[r2SCAN+rVV10] CuCd2InSe4 [I-42m, No. 121]: volume of the unit cell = 419.7 Å³, number of formula units Z = 2
[PET-OMat-S (machine-learned potential)] CuPt [P4/mmm, No. 123]: volume of the unit cell (Z = 1) = 27.63 Å³
[PET-OMat-S (machine-learned potential)] CaCoRuGe2 [I-4m2]: volume of the unit cell = 175.3 Å³, number of atoms in the cell = 10, volume per atom = 17.53 Å³
[DFT-PBEsol] Li2ZrSe3 [C2/m, No. 12]: volume of the unit cell (Z = 4) = 476.7 Å³
[DFT-r2SCAN] Pt2Ag3 [R-3m, No. 166]: volume of the unit cell (hexagonal axes) = 243.0 Å³, number of formula units Z = 3
[PBE+D3(BJ)] GaAlB2N4 [P-6m2]: volume of the unit cell = 90.94 Å³, number of formula units Z = 1
[DFT-PBEsol] LiMgLa2Ru2Si4 [C222, No. 21]: volume of the unit cell (Z = 2) = 358.4 Å³
[DFT-PBEsol] FeAl3N4 [P6_3mc, No. 186]: volume of the unit cell (Z = 2) = 171.2 Å³